Formula & Space group & Functional & Result \\
\hline
Ti$_{4}$AuSiN$_{2}$ & P$\bar{6}$m2 & r²SCAN+SOC & unit-cell volume 102.2 Å³; number of formula units Z 1 \\
half-Heusler LuPtBi & F$\bar{4}$3m & LDA & unit cell volume 276.4 Å³; number of formula units Z 4; volume per atom 23.03 Å³ \\